Calculated properties

We ran HSE06+SOC on electrons in Cs2HgSe2 (space group Pbam) and found that its Seebeck coefficient S at T = 600 K and doping concentration 1e+18 cm⁻³ is -514 μV/K, its Seebeck coefficient S at T = 600 K and doping concentration 1e+19 cm⁻³ is -320 μV/K, its Seebeck coefficient S at T = 600 K and doping concentration 1e+20 cm⁻³ is -155 μV/K and its Seebeck coefficient S at T = 600 K and doping concentration 1e+21 cm⁻³ is -75 μV/K. When the (110) surface of ScAgZn2 (space group F-43m) (11.3 Å film) is calculated with r²SCAN+SOC (remark: doubtful: it includes the strain energy of another functional's geometry), the E_surf is 1.27 J m-2. When Zn16Ge16AsN31 (space group P1) is calculated with r²SCAN, the shear modulus G is 100 GPa and the elastic modulus (E) is 252 GPa. We ran r²SCAN on CuCNSe (space group P63mc) and found that its ρ is 3.579 g cm⁻³, its average nearest-neighbor distance ⟨dNN⟩ is 1.510 Å, its cell parameter a is 4.015 Å, its lattice constant c is 11.20 Å and its average distance from the Se site to the atoms in its nearest-neighbour shell is 1.823 Å. When InCr2VO6 (space group R3) is calculated with r²SCAN+U, the phonon free energy Fph(50 K) is 72 meV/atom, the phonon free energy Fph(100 K) is 71 meV/atom, the phonon free energy Fph(200 K) is 64 meV/atom, the phonon free energy Fph(298 K) is 51 meV/atom, the phonon free energy Fph(600 K) is -24 meV/atom and the phonon free energy Fph(1000 K) is -178 meV/atom. We ran r²SCAN+rVV10 on La5CoBi2 (space group Pbam) and found that its plasma frequency is 1.68 eV, its r.m.s. Fermi speed is 2.27 ×10⁵ m/s, its product of resistivity and mean free path is 43.0 ×10⁻¹⁶ Ω m², its lowest plasma frequency ωp is 1.15 eV, its largest principal plasma frequency is 2.04 eV and its ρ0λ along the best axis is 30.4 ×10⁻¹⁶ Ω m². We ran HSE06+SOC on Ca3InP3 (space group Pnma) and found that its intrinsic carrier density at 900 K is 1.9e+15 cm⁻³. When single-layer MoTe2 with a trigonal La2O3 (0001) overlayer is calculated with r²SCAN+rVV10 (remark: this method missed its lab check), the optical dielectric constant of the film along the surface normal is 4.42.